DFT results

Crystal  Symmetry  System  Functional  Remark  Result  experiment
Ba2ZnN2  I4/mmm  Al(Zn), in the growth that favours it most  r²SCAN with HSE06 band edges  -  formation energy (charge +1, Fermi level at VBM) 0.68 eV; formation energy (charge 0, Fermi level at VBM) 1.66 eV; formation energy (charge -1, Fermi level at VBM) 3.04 eV  -
Sr3Al2N4  Pnna  -  r²SCAN  -  calculated VBM–CBM gap 2.4 eV  -
8H-silicon carbide  P63mc  -  r²SCAN  -  calculated minimum direct energy gap 3.27 eV  SiC (3C, F-43m): smallest direct gap 6.0 eV (298 K)
half-Heusler ZrRuSb  -  -  r²SCAN  -  1D u_rms(Zr) at 0 K 0.039 Å; 1D u_rms(Ru) at 0 K 0.036 Å; 1D u_rms(Sb) at 0 K 0.035 Å  -
HfCu6Al6  Immm  -  r²SCAN  -  interband contribution to ε_2 at 0.5 eV 70; interband contribution to ε_2 at 0.75 eV 40; interband contribution to ε_2 at 1 eV 30; interband contribution to ε_2 at 1.25 eV 27; interband contribution to ε_2 at 1.5 eV 27; interband contribution to ε_2 at 2 eV 21  -
Cs3SbCl2F6  C2/m  -  r²SCAN  -  m_h* (∥ c) 6.7 m_e; b-axis hole effective mass 14 m_e; effective hole mass parallel to a 21 m_e  -
K4ZnAs2  R-3m  As(Zn)  HSE06  -  (1+/0) level relative to the valence band maximum 0.45 eV; donor ionization energy (1+/0) 0.98 eV  -
ScPd2Al4  Pnma  -  r²SCAN  -  g(E_F) 0.40 per eV per atom  -
ZnAl2GeN4  I-42m  temperature: 300  HSE06  -  component of the lattice thermal conductivity tensor along c at 300 K (DFT-HSE06, BTE) 75.38 W m-1 K-1  -
spinel Li2NiMn3O8  -  -  r²SCAN+U  -  ΔE_hull 0.0 meV per atom; crystallographic density D_x 4.45 g/cc  -
amorphous Zr55Ta25Si20  -  -  r²SCAN  a learned potential made the glass  vibrational specific heat (harmonic, T = 500 K) 0.241 J/g·K; vibrational specific heat (harmonic, T = 600 K) 0.243 J/g·K  -
GaNb3O9  Pmc21  interstitial C  r²SCAN, against HSE06's band edges  -  donor depth below E_c 0.51 eV; ionisation energy of the defect's deepest level with respect to the closer band edge 0.84 eV  -
Ba2NpMoO6  I4/m  -  r²SCAN+U  -  magnitude of m_s(Np) with SOC 1.62 μ_B; magnitude of m_s(Mo) with SOC 1.66 μ_B  -
magnesium selenite  Pnma  Fe(Mg)  r²SCAN with HSE06 band edges  -  emission linewidth at 300 K for electron capture by the +1 charge state 0.60 eV  -
La2ScRhPd2Sn3  Amm2  -  r²SCAN  -  Re ε_r at 633 nm wavelength 7.4; imaginary part of the dielectric function at 633 nm 20  -
rubidium dibromoiodide  R-3m  -  r²SCAN  -  calculated VBM–CBM gap 2.0 eV  -